hexagonal Hf4InSiC2 (P-6m2); r2SCAN; electric field gradient (EFG) V_zz at indium nuclei: -24.9 ×10²¹ V/m²; electric field gradient asymmetry η at the indium nucleus: 0.00; magnitude of C_Q(In): 465 MHz; highest zero-field quadrupole resonance frequency of the In nuclei: 77.5 MHz; electric field gradient (EFG) V_zz at silicon nuclei: -8.31 ×10²¹ V/m²; electric field gradient asymmetry η at the silicon nucleus: 0.00
Sr2ZnGa7 (P-4m2); r2SCAN; C11: 86.7 GPa; C12: 43.7 GPa; C13: 38.3 GPa; C33: 115 GPa; C44: 24.7 GPa; C66: 35.3 GPa
ScMgCu4Zn2 (P4/mmm); r2SCAN; minimum Cu–Zn interatomic distance: 2.61 Å; minimum Mg–Cu interatomic distance: 2.61 Å; minimum Sc–Cu interatomic distance: 2.66 Å
monoclinic IrN2 (P2_1/c); r2SCAN; Fröhlich binding energy for holes: 2 meV; Fröhlich polaron binding energy E_p (electron): 4 meV